First-principles data

Within r²SCAN, trigonal BaLaCuZnSi₂ [P3m1] is found to have a unit cell volume of 144.1 Å³, a number of atoms in the cell of 6 and a volume per atom of 24.02 Å³.
tetragonal Y₂Nb₃N [P4/nmm] was studied in r²SCAN, where its unit cell volume (24 atoms) equals 458.4 Å³.
Within MS-B86bl, hexagonal YVN₂ [P6₃/mmc] is found to have a unit cell volume of 89.58 Å³ and a number of formula units Z of 2.
orthorhombic La₂IrGe₃ [Pmm2] was studied in r²SCAN, where its unit cell volume equals 139.1 Å³ and its number of formula units Z equals 1.